Ir-Pt compound IrPt8 (I4/mmm); PET-MAD-S 1.6 (machine-learned potential); unit cell volume: 274.2 Å³; number of atoms in the cell: 18
BiSnHgSr2Li (P3m1); r2SCAN meta-GGA; unit cell volume (Z = 1): 180.5 Å³
methane (CH4) (I-43m); rev-vdW-DF2 (remark: doubtful: two programs disagree under rev-vdW-DF2); unit cell volume (10 atoms): 97.76 Å³
Pr2GeCl2 (P-3m1); DFT (PBE); unit cell volume: 160.9 Å³; number of atoms in the cell: 5